Simulation summary

Compound  Space group  Theory  Result
orthorhombic TaCo  Pmma  HSE06 hybrid DFT  cell volume 55.32 Å³; number of atoms in the cell 4
ScPt2B  P6222  DFT (PBE)  unit-cell volume (Z = 3) 183.6 Å³; volume per atom 15.30 Å³
tetragonal Mg6AsPN2  I-42m  r2SCAN+rVV10  unit cell volume (Z = 2) 291.2 Å³
monoclinic FePd  C2/m  r2SCAN meta-GGA  unit cell volume (Z = 12) 329.5 Å³